Ti2W2C3 [I4/mmm] / PET-OMat-S (machine-learned potential) / lowest Γ-point phonon frequency excluding acoustic modes (imaginary reported as negative): 138.0 cm-1
SrMg5As4 [P-3m1] / PET-OMAD-S (machine-learned potential) / bulk modulus K: 51 GPa
Au2Rb5Te [I4/mcm, #140] / DFT (r2SCAN) / electronic density of states N(E_F) with SO coupling: 0.61 per eV per atom
AlHf4P [I422, #97] / DFT (r2SCAN) / formation energy: -0.75 eV/atom
La3AuGe2 [Pnma] / DFT (r2SCAN) / electronic density of states N(E_F) with SO coupling: 0.50 per eV per atom
CaPd4ZnSn2 [R-3m] / DFT (r2SCAN) / Ca-3d N(E_F) per eV per Ca atom: 0.30 / Pd-4d N(E_F) per eV per Pd atom: 0.24 / Zn-3d N(E_F) per eV per Zn atom: 0.008 / Sn-5s N(E_F) per eV per Sn atom: 0.071 / Sn-5p N(E_F) per eV per Sn atom: 0.53
Au3Rb8OBr3 [R-3m, #166] / r2SCAN+rVV10 / E_hull: 69 meV/atom / cohesive energy of the solid: 2.76 eV/atom / ρ: 4.10 g/cm³ / ΔH_f (incl. SOC): -1.037 eV/atom
Bi2DyRb3Te6 [C2/m, #12] / r2SCAN+rVV10 / formation energy: -1.03 eV/atom
ZnMg11Ba [C2/m, #12] / DFT (r2SCAN) / L* value: 92 / a*: 0.00 / colour coordinate b*: 0.00 / CIELAB chroma C*: 0.00
ThIr2 [Fd-3m] / DFT (r2SCAN) / L* value: 83 / a*: -4 / colour coordinate b*: 8 / CIELAB chroma C*: 10
magnesium chloride, two-dimensional (2D) nanosheet, both in-plane lattice constants changed by -0.5% / WC / ionisation energy: 8.26 eV
Li3DySb2 [P-3m1], (01-11) surface, ending in Li over Sb / DFT (r2SCAN) / work function Φ: 3.78 eV
K3Si(NO3)F6 [P63/mmc] / DFT (r2SCAN) / mean longitudinal optical phonon energy: 36 meV
CaCdO2 [P4/mmm] / r2SCANh / formation energy: -2.25 eV/atom
In2O5P [P-1, #2], (10-2) facet, outermost layer O, subsurface O and O / DFT (r2SCAN) / surface energy per unit area: 0.66 J/m^2
CuAu2Ge [P4/mmm, #123] / DFT (r2SCAN) / bare Drude plasma energy: 6.88 eV / minimum Drude plasma frequency over polarization directions: 6.79 eV / lowest plasmon energy: 11.98 eV / localised surface plasmon Q factor (−ε_1/ε_2) for 633 nm light: 0.50 / solar absorptivity of the opaque material: 30 % / daylight transmittance of a 10 nm film: 20 %
Mn2Ti3SnP6O24 [R3, #146] / r2SCAN+U / average QTAIM atomic volume of Mn: 11.8 Å^3 / average QTAIM atomic volume of Ti: 7.6 Å^3 / average QTAIM atomic volume of Sn: 9.7 Å^3 / average QTAIM atomic volume of P: 2.8 Å^3 / average QTAIM atomic volume of O: 15.7 Å^3
Ce2O(AsO4)2 [Cmce] / r2SCAN shifted to the HSE06 gap / direct-transition absorption onset at α = 1 × 10⁴ cm⁻¹: 3.89 eV / calculated excess of the optical onset over the energy gap: 0.08 eV / direct-transition absorption onset at α = 10 × 10⁴ cm⁻¹: 3.99 eV / direct absorption coefficient at 589 nm: 0.00 per μm / limiting efficiency of a 0.5-micrometre-thick solar cell based on the direct absorption spectrum: 0.1 %
HfPuSr2O6 [C2/m, #12] / DFT (r2SCAN) / magnetic moment per atom: 0.40 Bohr magnetons per atom
Au5Pd4Ti [P-1, #2] / DFT (r2SCAN) / Drude plasma frequency: 3.41 eV / v_F,rms: 3.71 ×10⁵ m/s / resistivity–mean free path product (ρλ): 17.7 ×10⁻¹⁶ Ω m² / lowest plasma frequency ω_p: 2.74 eV / largest principal plasma frequency: 4.07 eV / product of bulk resistivity and mean free path (ρ_0λ) along the optimal axis: 13.1 ×10⁻¹⁶ Ω m²
Ti3O [P312, #149], evaluated at temperature T = 600 K / DFT (r2SCAN) / frequency at 50% cumulative lattice thermal conductivity: 110 cm-1 / frequency at 90% cumulative lattice thermal conductivity: 209 cm-1
GaCuPdMg3Y3 [P-6, #174] / DFT (r2SCAN) / zz component of the Pd electric-field-gradient tensor in its principal axis system: 10.0 ×10²¹ V/m² / Pd quadrupolar asymmetry parameter η_Q: 0.00 / magnitude of the Pd quadrupole coupling constant: 160 MHz / highest NQR transition frequency for Pd: 47.9 MHz / zz component of the Cu electric-field-gradient tensor in its principal axis system: 1.67 ×10²¹ V/m² / Cu quadrupolar asymmetry parameter η_Q: 0.00
Sc2Y5S8 [Immm, #71], He_i center / DFT (r2SCAN) / binding energy of a single interstitial He atom: -0.27 eV / volume occupied by a single inserted He atom: 2.2 Å^3 / Δμ_tot of the cell upon incorporation of a single He atom: 0.00 Bohr magnetons
Pd5Ag4Zn [P4/mmm] / DFT (r2SCAN) / real part of the dielectric constant at a wavelength of 633 nm: -5.8 / absorptive part ε_2 of the complex permittivity for 633 nm light: 15